Calculated properties

| Crystal | Space group | Functional | Result |
|---|---|---|---|
| monoclinic Cu₂Mn₃O₈ | C2/m, no. 12 | r2SCAN+U | minimum Mn–O interatomic distance 1.84 angstrom; minimum Cu–O interatomic distance 1.98 angstrom |
| tetragonal Y₅NiSe₄ | I4/m, no. 87 | r2SCAN | minimum Y–Ni interatomic distance 2.65 angstrom; minimum Y–Se interatomic distance 2.87 angstrom |
| tetragonal BaRu₂Si₂ | I4/mmm, no. 139 | r2SCAN | minimum Ru–Si interatomic distance 2.35 angstrom; minimum Ba–Ru interatomic distance 3.54 angstrom |
| orthorhombic CsBi₂Cl₇ | Cmmm, no. 65 | r2SCAN+rVV10 | minimum Bi–Cl interatomic distance 2.71 angstrom; minimum Cs–Cl interatomic distance 3.67 angstrom |
| rhombohedral Sn₃GeBr₈ | R3̄m, no. 166 | r2SCAN+rVV10 | minimum Ge–Br interatomic distance 2.84 angstrom; minimum Sn–Br interatomic distance 2.97 angstrom |
| hexagonal Co₃Ge₂ | P6̄m2, no. 187 | r2SCAN | minimum Co–Ge interatomic distance 2.26 angstrom; first-neighbor distance r(Co–Co) 2.32 angstrom |
| monoclinic Pd₃Ag₈ | C2/m, no. 12 | r2SCAN | first-neighbor distance r(Ag–Ag) 2.82 angstrom; minimum Pd–Ag interatomic distance 2.84 angstrom; first-neighbor distance r(Pd–Pd) 2.84 angstrom |
| Ag2H2F5 | C2/m | r2SCAN | minimum H–F interatomic distance 1.04 angstrom; minimum Ag–F interatomic distance 2.15 angstrom |